Simulation summary

IrV2O7 (Pa-3, #205) by HSE06+D3 -> unit-cell volume (40 atoms) 616.0 Å³
Na3EuI6 (C2, #5) by r²SCAN+rVV10 -> cell volume V 758.2 Å³, number of atoms in the cell 20
La3ZnSn (C2/m, #12) by r2SCAN meta-GGA -> unit cell volume 620.0 Å³, number of formula units Z 4, volume per atom 31.00 Å³
Li8Hg2In (R-3m, #166) by r2SCAN meta-GGA -> unit cell volume (hexagonal axes, 33 atoms) 586.4 Å³
HfMn2C2 (R-3m) by r2SCAN meta-GGA -> unit cell volume (hexagonal axes, 15 atoms) 169.3 Å³, volume per atom 11.29 Å³
cubic Na2WO4 by revPBE -> volume of the conventional unit cell 828.8 Å³, number of atoms in the cell 56
V2Fe3NiZn6 (I4mm, #107) by SevenNet-l3i5 (machine-learned potential) -> cell volume (Z = 2) 310.0 Å³
U2WC3 (P63/mmc) by r2SCAN meta-GGA -> cell volume V (12 atoms) 155.0 Å³
BaLa2SnO6 (R3, #146) by DFT (PBEsol) -> unit-cell volume (hexagonal axes, Z = 3) 498.4 Å³, volume per atom 16.61 Å³
RbLiPbF6 (P-31c, #163) by r²SCAN+rVV10 -> volume of the conventional unit cell 308.5 Å³, number of atoms in the cell 18
BiAlGeO6 (P312, #149) by r²SCAN+rVV10 -> unit cell volume 92.52 Å³, number of atoms in the cell 9
SnSiO4 (Immm, #71) by DFT (PBE) -> unit cell volume 495.7 Å³, number of formula units Z 8
PrI2Br (Cmcm, #63) by r²SCAN+rVV10 -> volume of the unit cell 581.8 Å³, number of atoms in the cell 16, volume per atom 36.36 Å³
CaTiSiO5 (C2/c) by PBE0 -> unit cell volume (32 atoms) 368.0 Å³
ZrRhNiIn (F-43m, #216) by r²SCAN+rVV10 -> unit-cell volume 258.3 Å³, number of atoms in the cell 16, volume per atom 16.14 Å³
Cu3Au-type PtNi3 by TPSS -> conventional cell volume 47.42 Å³, number of atoms in the cell 4, volume per atom 11.86 Å³
BaCaZr2O6 (P4/mmm, #123) by SevenNet-l3i5 (machine-learned potential) -> unit cell volume 149.1 Å³, number of formula units Z 1
Ba4AgHgGeSb (P4/mmm, #123) by r2SCAN meta-GGA -> conventional cell volume 282.3 Å³, number of atoms in the cell 8, volume per atom 35.29 Å³
Ca2Sn2Se3Te3 (Cm, #8) by DFT (PBEsol) -> unit cell volume 589.7 Å³, number of formula units Z 2, volume per atom 29.49 Å³
YRh2Sn (I4/mmm, #139) by r2SCAN meta-GGA -> volume of the conventional unit cell 144.0 Å³, number of formula units Z 2
Ga4NP2As (Amm2) by GFN1-xTB (tight binding) -> unit cell volume (Z = 2) 327.9 Å³
Rb4Au7Sn2 (R-3m, #166) by PET-OMat-S (machine-learned potential) -> conventional cell volume (hexagonal axes) 1242 Å³, number of atoms in the cell 39
vacancy-ordered double perovskite Cs2WCl6 (Fm-3m) by r2SCAN meta-GGA -> volume of the conventional unit cell (36 atoms) 1096 Å³
Pb2CdSnSe4 (P3m1, #156) by DFT (PBEsol) -> cell volume 274.4 Å³, number of formula units Z 1
Sr2Au2Zn (Immm, #71) by r2SCAN meta-GGA -> unit-cell volume 262.2 Å³, number of atoms in the cell 10
Ta2VWC2 (P3m1, #156) by MACE-MPA-0 (machine-learned potential) -> unit-cell volume (Z = 1) 77.29 Å³
MnZn5 (Cmmm, #65) by DFT (PBEsol) -> conventional cell volume 159.9 Å³, number of atoms in the cell 12, volume per atom 13.32 Å³
Ti3MoC4 (C2/m, #12) by r²SCAN+D3(BJ) -> cell volume (16 atoms) 160.0 Å³
ZrTiFe2 (P4/mmm, #123) by r2SCAN meta-GGA -> volume of the unit cell 60.76 Å³, number of formula units Z 1, volume per atom 15.19 Å³
Rb3I2 (I4/m, #87) by r²SCAN+rVV10 -> unit-cell volume (Z = 4) 1118 Å³
CoP2 (Pbca, #61) by r2SCAN meta-GGA -> cell volume V (Z = 8) 307.9 Å³, volume per atom 12.83 Å³
CaRu2Al3 (P4/mmm, #123) by r2SCAN meta-GGA -> volume of the conventional unit cell 98.42 Å³, number of formula units Z 1